Calculated properties

At the vdW-DF2 level, layered CoLiO2 shows a cell volume V (hexagonal axes, 12 atoms) of 103.9 Å³.
According to r2SCAN meta-GGA, PtRb2Si2 (space group P-3m1, No. 164) has a cell volume V of 203.8 Å³, a number of formula units Z of 1 and a volume per atom of 40.76 Å³.
At the r2SCAN+rVV10 level, CuThNS (space group P4/nmm) shows a cell volume V (Z = 2) of 133.1 Å³.
At the r2SCAN meta-GGA level, CdAg2GeS2Te2 (space group C2, No. 5) shows a cell volume V of 433.9 Å³ and a number of atoms in the cell of 16.
According to EAM (force field), NiCo2 (space group C2/m, No. 12) has a cell volume V of 132.9 Å³ and a number of atoms in the cell of 12.
At the PET-OMat-S (machine-learned potential) level, ScYN2 (space group C2/m, No. 12) shows a cell volume V of 316.2 Å³ and a number of formula units Z of 6.
At the EAM (force field) level, Al7Ni3MoW (space group P312, No. 149) (remark: doubtful: it relaxed to a cell whose proportions differ from the given one's by over 8%) shows a cell volume V of 182.7 Å³ and a number of formula units Z of 1.
According to r2SCAN+rVV10, BaCsSb (space group Pnma, No. 62) has a cell volume V (12 atoms) of 566.8 Å³.
According to r2SCAN meta-GGA, Am4CmN5 (space group I4/m, No. 87) has a cell volume V (20 atoms) of 313.8 Å³ and a volume per atom of 15.69 Å³.
At the r2SCAN+rVV10 level, SnHf2O5 (space group R3m, No. 160) shows a cell volume V (hexagonal axes, 24 atoms) of 306.0 Å³ and a volume per atom of 12.75 Å³.
According to WC, LaCoNiB2 (space group I-4m2) has a cell volume V of 129.2 Å³ and a number of atoms in the cell of 10.
At the HSE06 hybrid DFT level, Mo5Nb2 (space group C2/m, No. 12) shows a cell volume V of 224.0 Å³ and a number of formula units Z of 2.
At the DFT (PBE) level, MoOS (space group Cmmm, No. 65) shows a cell volume V of 173.5 Å³ and a number of atoms in the cell of 12.
At the PET-OMat-S (machine-learned potential) level, AgPdV2 (space group P4/mmm, No. 123) shows a cell volume V (4 atoms) of 59.23 Å³.
At the r2SCAN meta-GGA level, ZnPH (space group Pmn2_1, No. 31) shows a cell volume V (6 atoms) of 107.1 Å³.
According to MACE-MPA-0 (machine-learned potential), Mg2GeO2S2 (space group Cm) has a cell volume V (28 atoms) of 438.8 Å³.
At the HSE06 hybrid DFT level, CdMg3KP3 (space group Pmm2, No. 25) shows a cell volume V (8 atoms) of 192.5 Å³.
According to r2SCAN+rVV10, VScCa2O6 (space group I4/m, No. 87) has a cell volume V (Z = 2) of 226.7 Å³ and a volume per atom of 11.34 Å³.
According to r2SCAN meta-GGA, inverse perovskite InSc3C has a cell volume V of 94.21 Å³ and a number of formula units Z of 1.
According to DFT (PBEsol), Mg4ZnS4Se (space group Cm) has a cell volume V of 450.5 Å³, a number of formula units Z of 2 and a volume per atom of 22.53 Å³.
At the PBE+D3(BJ) level, HfGa2CdO6 (space group P-3m1, No. 164) shows a cell volume V of 119.4 Å³, a number of formula units Z of 1 and a volume per atom of 11.94 Å³.
At the DFT (PBE) level, Co3RuSi4 (space group R3, No. 146) shows a cell volume V (hexagonal axes, Z = 3) of 277.6 Å³ and a volume per atom of 11.57 Å³.
According to DFT (PBE), PtCo3GeSi3 (space group R3, No. 146) has a cell volume V (hexagonal axes, 24 atoms) of 292.7 Å³.
At the r2SCAN+rVV10 level, ZnNa6O4 (space group P6_3mc, No. 186) shows a cell volume V of 281.6 Å³ and a number of atoms in the cell of 22.
According to BEEF-vdW, RhIrCu4 (space group P4/mmm) has a cell volume V (6 atoms) of 78.87 Å³.
At the r2SCAN+D3(BJ) level, Zn4SiGe3N8 (space group P1, No. 1) shows a cell volume V of 184.5 Å³, a number of atoms in the cell of 16 and a volume per atom of 11.53 Å³.
According to r2SCAN+U+rVV10, MnRb2Cl5 (space group Cmcm, No. 63) has a cell volume V of 935.4 Å³, a number of atoms in the cell of 32 and a volume per atom of 29.23 Å³.
At the DFT (PBE) level, LiRuSn4 (space group I4/mcm) shows a cell volume V (Z = 4) of 509.0 Å³.
According to PBE+D3(BJ), ReMoW2Se8 (space group Pm, No. 6) has a cell volume V (Z = 1) of 243.0 Å³.
At the MACE-MPA-0 (machine-learned potential) level, Sn2MnIn2S6 (space group C2/m, No. 12) shows a cell volume V of 519.9 Å³, a number of atoms in the cell of 22 and a volume per atom of 23.63 Å³.
According to r2SCAN meta-GGA, Hf2Be2In (space group P4/mbm) has a cell volume V (10 atoms) of 161.1 Å³.
According to r2SCAN meta-GGA, LaScSi (space group P4/nmm) has a cell volume V of 152.2 Å³, a number of atoms in the cell of 6 and a volume per atom of 25.36 Å³.